Q: What does HSE06 give for BaMn(PO4)F2 (12-1) in P21/c (O-terminated, with O, BaOF, O (out of OF) and P beneath, from the bulk band edges)?
A: The VBM depth below vacuum is 7.76 eV.